{"formula": "intermetallic NpSn2", "sg": "Cmmm, #65", "xc": "r2SCAN meta-GGA", "total magnetic moment [μB per formula unit]": 0.00}
{"formula": "needle-like strontium hafnium selenide", "sg": "Pnma, #62", "xc": "r²SCAN+D3", "total magnetic moment [μB per formula unit]": 0.00}
{"formula": "intermetallic CeSmRh4In2", "sg": "R-3m, #166", "xc": "DFT (PBE)", "remark": "4f moments left out", "total magnetic moment [μB per formula unit]": 0.00}
{"formula": "C6Mn3N8S3", "sg": "P-6, #174", "xc": "r²SCAN+rVV10", "remark": "the magnetic order is undecided", "total magnetic moment [μB per formula unit]": 5.0}
{"formula": "LiPO3", "sg": "Aem2", "xc": "HSE06 hybrid DFT", "total magnetic moment [μB per formula unit]": 0.00}
{"formula": "S2Se4Ta2V", "sg": "P3m1, #156", "xc": "r²SCAN+rVV10", "remark": "doubtful: the cells may be in different spin or electronic states, so their differences needn't come from the stated change; another spin order may be lower", "total magnetic moment [μB per formula unit]": 1.05}
{"formula": "AsLaP4", "sg": "P21/m, #11", "xc": "r2SCAN meta-GGA", "total magnetic moment [μB per formula unit]": 0.00}
{"formula": "yttrium cobalt manganese fluoride (YCoMnF7)", "sg": "Imma, #74", "xc": "r²SCAN+U", "remark": "the magnetic order is undecided", "total magnetic moment [μB per formula unit]": 0.00}
{"formula": "intermetallic CeSn3", "sg": "Pm-3m, #221", "xc": "r2SCAN meta-GGA", "remark": "in its own antiferromagnetic order", "total magnetic moment [μB per formula unit]": 0.00}
{"formula": "Ca4O20Si4Sn3Ti", "sg": "P-1, #2", "xc": "r²SCAN+rVV10", "total magnetic moment [μB per formula unit]": 0.00}
{"formula": "YIr(BO3)2", "sg": "R-3", "xc": "r2SCAN meta-GGA", "total magnetic moment [μB per formula unit]": 0.00}
{"formula": "tantalum niobium oxide (TaNb2O3)", "sg": "P4/mmm, #123", "xc": "r2SCAN meta-GGA", "total magnetic moment [μB per formula unit]": 0.00}
{"formula": "lanthanum nickel indium oxide (La2NiInO6)", "sg": "P21/c, #14", "xc": "r²SCAN+U", "remark": "the magnetic order is undecided", "total magnetic moment [μB per formula unit]": 1.0}
{"formula": "indium gallium bismuth antimonide (InGaBiSb)", "sg": "R3m, #160", "xc": "r²SCAN+rVV10", "total magnetic moment [μB per formula unit]": 0.00}
{"formula": "ecandrewsite (zinc metatitanate)", "xc": "vdW-DF3-opt2", "total magnetic moment [μB per formula unit]": 0.00}
{"formula": "lanthanum rhodium boride (LaRh2B2)", "sg": "Fddd, #70", "xc": "r2SCAN meta-GGA", "total magnetic moment [μB per formula unit]": 0.00}